Computed values

Task: estimate the PBEsol result for MgIr2In (space group Fm-3m).
Answer: volume of the unit cell 249.2 Å³ and number of formula units Z 4

Q: What does r2SCAN give for C15 Zn<sub>2</sub>Mg (space group Fd-3m)?
A: The volume of the unit cell is 386.2 Å³, the number of formula units Z is 8 and the volume per atom is 16.09 Å³.

Q: What does r2SCAN give for cesium hexabromotungstate(IV) (space group Fm-3m)?
A: The conventional cell volume is 1250 Å³ and the number of formula units Z is 4.

Q: What does r2SCAN+rVV10 give for BeBa<sub>2</sub>SiO<sub>2</sub>N<sub>2</sub> (space group C2/m)?
A: The volume of the conventional unit cell is 899.8 Å³ and the number of formula units Z is 8.

Q: What does r2SCAN+rVV10 give for TaBiAg<sub>2</sub>O<sub>6</sub> (space group R-3)?
A: The cell volume V (hexagonal axes) is 377.1 Å³ and the number of atoms in the cell is 30.

Q: What does r2SCAN give for FeCo2S4 (space group C2/m) (remark: doubtful: it relaxed to a cell whose proportions differ from the given one's by over 8%)?
A: The volume of the unit cell is 207.3 Å³ and the number of formula units Z is 2.

Q: What does PBEsol give for AlGa<sub>2</sub>N<sub>3</sub> (space group Cm)?
A: The unit cell volume is 265.5 Å³ and the number of atoms in the cell is 24.

Q: What does r2SCAN+rVV10 give for Rb2CuCoCl6 (space group I4/mmm)?
A: The conventional cell volume is 465.0 Å³ and the number of atoms in the cell is 20.

Task: estimate the PBEsol result for GeSi6C (space group Pm).
Answer: volume of the conventional unit cell (Z = 1) 141.0 Å³

Task: estimate the r2SCAN result for GaTa<sub>3</sub> (space group Pm-3n).
Answer: unit cell volume 137.9 Å³ and number of atoms in the cell 8

Q: What does PBEsol give for Al4BAs5 (space group R3m)?
A: The unit cell volume (hexagonal axes) is 630.9 Å³ and the number of atoms in the cell is 30.

Q: What does r2SCANh give for AIS (space group R-3m)?
A: The unit cell volume (hexagonal axes) is 239.0 Å³, the number of atoms in the cell is 12 and the volume per atom is 19.92 Å³.

Task: estimate the r2SCAN+rVV10 result for orthorhombic SiSe2 (space group Ibam).
Answer: volume of the unit cell (Z = 4) 336.6 Å³

Q: What does PBE+D3 give for PtAs2 (space group Pa-3)?
A: The cell volume is 215.0 Å³ and the number of formula units Z is 4.

Q: What does r2SCAN+D3(BJ) give for HfPt3S6Se2 (space group P3m1)?
A: The conventional cell volume is 243.3 Å³, the number of formula units Z is 1 and the volume per atom is 20.28 Å³.

Q: What does r2SCAN+D4 give for Au<sub>3</sub>SeBr (space group R3m)?
A: The volume of the conventional unit cell (hexagonal axes, Z = 3) is 402.4 Å³.

Q: What does TM give for MnCu2Sb (space group Fm-3m)?
A: The unit cell volume is 233.3 Å³ and the number of formula units Z is 4.

Task: estimate the r2SCAN result for Ce<sub>2</sub>SrBaO<sub>6</sub> (space group Pmc2<sub>1</sub>).
Answer: volume of the conventional unit cell 331.0 Å³ and number of formula units Z 2

Q: What does HISS give for MgYSn2 (space group P4/mmm)?
A: The unit cell volume is 97.81 Å³ and the number of formula units Z is 1.

Q: What does r2SCAN give for ErRbO<sub>2</sub> (space group R-3m)?
A: The unit cell volume (hexagonal axes, Z = 3) is 199.2 Å³.

Task: estimate the HSE06 result for SnCuLiSe<sub>3</sub> (space group Cm).
Answer: volume of the unit cell (12 atoms) 295.1 Å³

Task: estimate the PET-MAD-S 1.6 (machine-learned potential) result for RbBa3 (space group P63/mmc).
Answer: cell volume V (8 atoms) 563.4 Å³

Task: estimate the PET-OMAD-S+D3(BJ) (machine-learned potential) result for wurtzite indium(III) antimonide.
Answer: unit cell volume (4 atoms) 133.3 Å³ and volume per atom 33.34 Å³

Q: What does r2SCAN+rVV10 give for PdCsH (space group Cmcm)?
A: The unit cell volume (12 atoms) is 305.6 Å³.

Q: What does revTPSS give for rock-salt barium selenide (space group Fm-3m)?
A: The volume of the conventional unit cell (8 atoms) is 292.0 Å³ and the volume per atom is 36.50 Å³.

Q: What does PBE give for Tl<sub>6</sub>AgAu (space group R-3m)?
A: The cell volume V (hexagonal axes, 24 atoms) is 675.0 Å³.

Task: estimate the PBEsol result for BaLaRuO4 (space group I4mm).
Answer: cell volume V (14 atoms) 197.5 Å³

Task: estimate the PET-OMAD-S (machine-learned potential) result for Zn<sub>2</sub>CdS<sub>3</sub> (space group I-4m2).
Answer: conventional cell volume 251.2 Å³ and number of formula units Z 2

Task: estimate the GFN1-xTB (tight binding) result for AlIn<sub>4</sub>P<sub>5</sub> (space group R3m).
Answer: conventional cell volume (hexagonal axes) 762.7 Å³ and number of formula units Z 3

Task: estimate the MACE-MPA-0 (machine-learned potential) result for Zn<sub>4</sub>Cd<sub>4</sub>S<sub>3</sub>Te<sub>5</sub> (space group P3m1).
Answer: cell volume V 471.0 Å³ and number of formula units Z 1

Q: What does r2SCAN give for Ga<sub>4</sub>Au<sub>3</sub>IrLa<sub>2</sub> (space group P-4m2)?
A: The unit cell volume is 202.7 Å³ and the number of formula units Z is 1.

Task: estimate the r2SCAN result for In<sub>6</sub>NbTiSc<sub>4</sub> (space group I4/mmm).
Answer: conventional cell volume 505.4 Å³ and number of formula units Z 2